First-principles data

According to r2SCAN+SOC, holes in BiScO4 (space group Cmmm) (remark: The undoped crystal's own electrons and holes change the coefficient by 10 μV/K or more up to 10¹⁹ per cm³ at 900 K, and the second set's often at heavier doping and lower temperature too. Those values, of which some even have their sign reversed, hang on the gap, and on giving electrons and holes the same relaxation time. r2SCAN usually makes a gap too narrow. HSE06 gives these bands a gap of 1.80 eV) has a 900 K Seebeck coefficient when doped to 1e+18 carriers per cubic centimeter of -49 μV/K, a 900 K Seebeck coefficient when doped to 1e+19 carriers per cubic centimeter of 496 μV/K, a 900 K Seebeck coefficient when doped to 1e+20 carriers per cubic centimeter of 327 μV/K and a 900 K Seebeck coefficient when doped to 1e+21 carriers per cubic centimeter of 155 μV/K. According to HSE06+SOC, holes in BiScTeO₆ (space group P3̄1c) has a 900 K Seebeck coefficient when doped to 1e+18 carriers per cubic centimeter of 623 μV/K, a 900 K Seebeck coefficient when doped to 1e+19 carriers per cubic centimeter of 427 μV/K, a 900 K Seebeck coefficient when doped to 1e+20 carriers per cubic centimeter of 247 μV/K and a 900 K Seebeck coefficient when doped to 1e+21 carriers per cubic centimeter of 113 μV/K. At the r2SCAN+SOC level, holes in Sc₂GaF₉ (space group P3̄m1) shows a 900 K Seebeck coefficient when doped to 1e+18 carriers per cubic centimeter of 898 μV/K, a 900 K Seebeck coefficient when doped to 1e+19 carriers per cubic centimeter of 700 μV/K, a 900 K Seebeck coefficient when doped to 1e+20 carriers per cubic centimeter of 502 μV/K and a 900 K Seebeck coefficient when doped to 1e+21 carriers per cubic centimeter of 303 μV/K. According to HSE06+SOC, conduction-band electrons in BaLaAuTeSe₂ (space group Cmcm) has a 900 K Seebeck coefficient when doped to 1e+18 carriers per cubic centimeter of -647 μV/K, a 900 K Seebeck coefficient when doped to 1e+19 carriers per cubic centimeter of -449 μV/K, a 900 K Seebeck coefficient when doped to 1e+20 carriers per cubic centimeter of -254 μV/K and a 900 K Seebeck coefficient when doped to 1e+21 carriers per cubic centimeter of -83 μV/K. At the r2SCAN+SOC level, holes in SrNbO₂N (strontium niobium oxynitride) (space group Ima2) (remark: The undoped crystal's own electrons and holes change the coefficient by 10 μV/K or more up to 10¹⁹ per cm³ at 900 K, and the second set's often at heavier doping and lower temperature too. Those values hang on the gap, and on giving electrons and holes the same relaxation time. r2SCAN usually makes a gap too narrow. HSE06 gives these bands a gap of 1.37 eV) shows a 900 K Seebeck coefficient when doped to 1e+18 carriers per cubic centimeter of 198 μV/K, a 900 K Seebeck coefficient when doped to 1e+19 carriers per cubic centimeter of 479 μV/K, a 900 K Seebeck coefficient when doped to 1e+20 carriers per cubic centimeter of 297 μV/K and a 900 K Seebeck coefficient when doped to 1e+21 carriers per cubic centimeter of 111 μV/K. According to r2SCAN+SOC, holes in KNaTeO₃·3H₂O (space group P31c) has a 900 K Seebeck coefficient when doped to 1e+18 carriers per cubic centimeter of 796 μV/K, a 900 K Seebeck coefficient when doped to 1e+19 carriers per cubic centimeter of 598 μV/K, a 900 K Seebeck coefficient when doped to 1e+20 carriers per cubic centimeter of 399 μV/K and a 900 K Seebeck coefficient when doped to 1e+21 carriers per cubic centimeter of 194 μV/K. According to r2SCAN+SOC, holes in Sc₄Ti₃O₁₂ (space group P1) has a 900 K Seebeck coefficient when doped to 1e+18 carriers per cubic centimeter of 828 μV/K, a 900 K Seebeck coefficient when doped to 1e+19 carriers per cubic centimeter of 630 μV/K, a 900 K Seebeck coefficient when doped to 1e+20 carriers per cubic centimeter of 432 μV/K and a 900 K Seebeck coefficient when doped to 1e+21 carriers per cubic centimeter of 234 μV/K. At the HSE06 hybrid DFT level, holes in DyRh₃C (space group Pm3̄m) shows a 900 K Seebeck coefficient when doped to 1e+18 carriers per cubic centimeter of -6 μV/K, a 900 K Seebeck coefficient when doped to 1e+19 carriers per cubic centimeter of -6 μV/K, a 900 K Seebeck coefficient when doped to 1e+20 carriers per cubic centimeter of -3 μV/K and a 900 K Seebeck coefficient when doped to 1e+21 carriers per cubic centimeter of 44 μV/K. According to r2SCAN+SOC, electrons in Zr3N4 (space group Pnma) has a 900 K Seebeck coefficient when doped to 1e+18 carriers per cubic centimeter of -722 μV/K, a 900 K Seebeck coefficient when doped to 1e+19 carriers per cubic centimeter of -527 μV/K, a 900 K Seebeck coefficient when doped to 1e+20 carriers per cubic centimeter of -328 μV/K and a 900 K Seebeck coefficient when doped to 1e+21 carriers per cubic centimeter of -124 μV/K. At the r2SCAN+SOC level, conduction-band electrons in Ca₄P₆N₁₂S (space group I4̄3m) shows a 900 K Seebeck coefficient when doped to 1e+18 carriers per cubic centimeter of -606 μV/K, a 900 K Seebeck coefficient when doped to 1e+19 carriers per cubic centimeter of -410 μV/K, a 900 K Seebeck coefficient when doped to 1e+20 carriers per cubic centimeter of -231 μV/K and a 900 K Seebeck coefficient when doped to 1e+21 carriers per cubic centimeter of -125 μV/K. According to r2SCAN+SOC, electrons in SrZn(CO3)2 (space group R-3) has a 900 K Seebeck coefficient when doped to 1e+18 carriers per cubic centimeter of -640 μV/K, a 900 K Seebeck coefficient when doped to 1e+19 carriers per cubic centimeter of -442 μV/K, a 900 K Seebeck coefficient when doped to 1e+20 carriers per cubic centimeter of -249 μV/K and a 900 K Seebeck coefficient when doped to 1e+21 carriers per cubic centimeter of -89 μV/K. According to HSE06+SOC, conduction-band electrons in Li₂PdF₆ (space group P4₂/mnm) has a 900 K Seebeck coefficient when doped to 1e+18 carriers per cubic centimeter of -855 μV/K, a 900 K Seebeck coefficient when doped to 1e+19 carriers per cubic centimeter of -656 μV/K, a 900 K Seebeck coefficient when doped to 1e+20 carriers per cubic centimeter of -458 μV/K and a 900 K Seebeck coefficient when doped to 1e+21 carriers per cubic centimeter of -258 μV/K. At the HSE06+SOC level, holes in BaHfV₂O₈ (space group P3̄m1) shows a 900 K Seebeck coefficient when doped to 1e+18 carriers per cubic centimeter of 787 μV/K, a 900 K Seebeck coefficient when doped to 1e+19 carriers per cubic centimeter of 589 μV/K, a 900 K Seebeck coefficient when doped to 1e+20 carriers per cubic centimeter of 392 μV/K and a 900 K Seebeck coefficient when doped to 1e+21 carriers per cubic centimeter of 208 μV/K.